MgCdBeS3 (P3m1) | GGA-PBEsol | mean electron effective mass: 0.24 m_e
Sc2Pt (I4/mcm) | r²SCAN | density: 7.63 g/cm³ | energy above competing phases: 112 meV/atom | cohesive energy: 5.51 eV/atom | states at Fermi level: 0.90 per eV per atom
rutile TiO2 (P4_2/mnm), (001) plane strained biaxially by +3.6%, remaining dimensions unchanged | SevenNet-0 (machine-learned potential) | energy relative to the unstrained cell: 31.32 meV/atom | mean in-plane stress, positive in tension: 11.51 GPa
SrCu2O2 (I41/amd) | GGA-PBE | density: 5.41 g/cm³ | energy above competing phases: 0 meV/atom | cohesive energy: 4.35 eV/atom; vs experimental value: density = 5.54 g/cm³ (single crystal, X-ray density, X-ray diffraction)